{"compound": "PbSiS₂Se₂", "space_group": "C2", "method": "PBEsol", "lowest optical phonon at the zone centre (negative if imaginary) [cm⁻¹]": 37.44, "mean linear thermal expansion coefficient at 300 K [10⁻⁶/K]": 13.70, "mean Grüneisen parameter at 300 K": 0.361, "heat capacity at constant pressure at 300 K [J/(mol K)]": 136.14, "entropy at 298.15 K [J/(mol K)]": 224.70}